When RbGdO₂ [R-3m, No. 166] is calculated with PBEsol, at the ground state's structure, the estimated EC − E_5d(Ce³⁺) is 0.23 eV.
We ran r2SCAN+U, at the ground state's structure on Sr₂BN₂F [Pnma, No. 62] and found that its estimated EC − E_5d(Ce³⁺) is 0.33 eV.
When CaAl₂O₄ [Pnma, No. 62] is calculated with PBEsol, at the ground state's structure, the estimated EC − E_5d(Ce³⁺) is 0.27 eV.
When LaAlBr₆ [Pnna, No. 52] is calculated with PBEsol, at the ground state's structure, the estimated EC − E_5d(Ce³⁺) is 0.91 eV.
We ran r2SCAN+U, at the ground state's structure on LiGd₂SiB₃O₁₀ [P2₁, No. 4] and found that its estimated EC − E_5d(Ce³⁺) is 0.82 eV.